Calculated properties

r²SCAN gives Na3In(PO4)2 (C2/m) a hole mass (along b) of 1.7 m_e, a hole mass (at 21° from [101]) of 2.1 m_e and a hole mass (at 10° from [10−1]) of 5.0 m_e.
r²SCAN gives Na2TiO3 (C2/c) (calculated at 600 K) a lattice thermal conductivity of 3.9 W/(m K), an isotopically pure lattice thermal conductivity of 3.9 W/(m K), a lattice thermal conductivity in 100 nm grains of 3.3 W/(m K), a lattice thermal diffusivity of 1.3 mm²/s, an isochoric heat capacity of 2.91 MJ/(m³ K) and a heat capacity weighted anharmonic linewidth percent of frequency of 5.0.
r2SCAN+rVV10 with HSE06 band edges predicts that a C-on-P substitution in Sr3In2P4 (Pnnm) (4g site at (0.24, 0.57, 0)) has a transition level above valence band (0/-1) of 0.69 eV and a transition level below conduction band (0/-1) of 0.63 eV.
r²SCAN gives HfPdAu6 (C2/m) a states at Fermi level with spin-orbit coupling of 0.43 per eV per atom.
HSE06 gives YAl6Si18O2N30 (P1) a sizes of the largest moments within atomic spheres (N) of 0.30 μB.
PBEsol predicts that CdTiN2 (R-3m) has a hole mass (harmonic mean over directions) of 0.309 m_e, a shear modulus (Hill average) of 66.30 GPa, a Young's modulus (Hill average) of 179.6 GPa, an elastic constant C11 of 389.9 GPa and an elastic constant C12 of 124.0 GPa.
r2SCAN+rVV10 gives nickel selenide (R-3m) an interband ε2 (0.5 eV) of 34, an interband ε2 (0.75 eV) of 31, an interband ε2 (1 eV) of 32, an interband ε2 (1.25 eV) of 17, an interband ε2 (1.5 eV) of 15 and an interband ε2 (2 eV) of 13.
RPBE predicts that the (101) face of Zr2Au3Al4 (Cmce) has an adsorption energy of O by RPBE of -2.63 eV.
r²SCAN predicts that Zr4Ru3Pd (Pmmm) has a unscreened plasma energy of free electrons of 4.69 eV, a least unscreened plasma energy over polarisations of 4.09 eV, a lowest plasmon of 11.62 eV, a sunlight absorbed by an opaque piece of 43 %, a daylight through a 10 nm film of 27 % and a width of hyperbolic range of 0.00 eV.
HSE06@PBE predicts that Rb2AgLaCl6 (Fm-3m) (+1.5% biaxial strain parallel to (110)) has a calculated band gap of 4.82 eV.
PET-OMat-S+D3(BJ) (machine-learned potential) predicts that orthorhombic bismuth sulfide has a lowest optical phonon at the zone centre (negative if imaginary) of 35.61 cm⁻¹.
r2SCAN+rVV10 shifted to the HSE06 gap gives CsRb2AlBi2 (Ibam) a refractive index at long wavelengths of 2.91, an electronic permittivity of 8.48, a refractive index at 589 nm of 3.19, a birefringence at long wavelengths of 0.167, a birefringence at 589 nm of 0.527 and an onset of direct absorption at 1 per μm of 0.92 eV.
r2SCAN+rVV10 predicts that W (110) on YVO4 (110) (zircon type) (remark: this method failed a lab check: a work of adhesion's change between two substrates) has a work of separation of 1.69 J/m², a work of adhesion (at most twice the metal's surface energy) of 1.69 J/m² and a contact angle of 125 degrees.
r²SCAN gives an Y contact to CdS (10-10) an interface energy of -4.45 J/m².
PBEsol gives GaPbIO6 (P312) a lowest optical phonon at the zone centre (negative if imaginary) of 81.73 cm⁻¹, a mean electronic relative permittivity of 4.683 and a long-wavelength refractive index (mean over directions) of 2.164.
r²SCAN gives barentsite (Na7Al(CO3)2(HCO3)2F4) an electrons per atom (filled shells, O 2p) of 4.8, a band centre from the valence band top (filled shells, O 2p) of -3.08 eV, an electrons per atom (filled shells, F 2p) of 5.7 and a band centre from the valence band top (filled shells, F 2p) of -3.58 eV.
r²SCAN gives Cd3Hg2SSe4 (R3m) a lowest optical phonon at the zone centre (negative if imaginary) of 17.80 cm⁻¹.
r²SCAN predicts that scandium carbodiimide (C2/m) has a mean longitudinal polar phonon of 68 meV.
r²SCAN gives Y5Au (C2/m) a plasma frequency of 2.36 eV, a rms Fermi velocity of 2.67 ×10⁵ m/s, a resistivity times mean free path of 26.1 ×10⁻¹⁶ Ω m², a lowest plasma frequency of 1.93 eV, a highest plasma frequency of 2.76 eV and a resistivity times mean free path along best axis of 20.2 ×10⁻¹⁶ Ω m².
r2SCAN+SOC predicts that C15H11F3N2O2Pd (Cc) has a valence spin splitting of 32 meV, a valence spin splitting coefficient α of 0.39 eV Å and a conduction spin splitting of 0.00 meV.
r2SCAN+U+rVV10 shifted to the HSE06 gap gives KMgCrBr6 (P-31c) a refractive index at long wavelengths of 1.86, an electronic permittivity of 3.45, a refractive index at 589 nm of 1.93, a birefringence at long wavelengths of 0.035, a birefringence at 589 nm of 0.048 and a Abbe number of 15.
r²SCAN gives Sc4NbP5 (I4/mmm) an energy of formation of -1.49 eV/atom.
r2SCAN+SOC gives SrGaSbO (P63mc) a valence spin splitting of 0.00 meV, a conduction spin splitting of 0.00 meV and a conduction spin splitting coefficient α of 0.07 eV Å.
r²SCAN predicts that the (100) face of iron palladium (P21/m) has a work function of 4.41 eV.
r2SCAN+U shifted to the HSE06 gap predicts that Cu3FeO6 (Cmmm) has a calculated onset above band gap of 0.12 eV, an onset of direct absorption at 10 per μm of 2.18 eV, a direct absorption at 589 nm of 3.9 per μm and an efficiency of an ideal solar cell 0.5 μm thick by direct absorption of 22.4 %.
PBEsol predicts that CoPt2Ni9 (P4/mmm) (-1.6% uniaxial strain parallel to [100]) has a volume of 11.2 Å³/atom.
Experiment gives CaAl2SiO6 (diopside type, C2/c) a density of 3.435 g/cm³ (298 K, X-ray). r²SCAN predicts that CaAl2SiO6 (Cc) has an energy above hull of 56 meV/atom, a cohesive energy of 6.35 eV/atom and a density of 3.44 g/cm³.
r²SCAN gives La3Pt3Zn (Cmcm) a mean Bader charge (La) of 1.46 e, a mean Bader charge (Pt) of -1.49 e and a mean Bader charge (Zn) of 0.08 e.
r2SCAN+U predicts that Ba3Fe2RuO9 (P-3m1) has a bulk modulus of 142 GPa.
r²SCAN gives a neutral O vacancy in Ca2Ge7O16 (P-4b2) (O-rich) a defect formation energy of 3.87 eV.
r2SCAN+rVV10 predicts that CsPbPS4 (Pnma) (remark: has imaginary modes) has a most imaginary phonon frequency of -38 cm-1, a highest phonon frequency of 588 cm-1 and a highest longitudinal phonon frequency at gamma of 587 cm-1.
r²SCAN predicts that TaRu7 (P-6m2) has a superconducting gap of 1.1 meV, a gap spread of 34 %, a London penetration depth of 44 nm, a coherence length of 46 nm, a Sommerfeld coefficient with phonon enhancement of 35 mJ/(K² mol of formula units) and a states of both spins at Fermi level of 1.06 per eV per atom.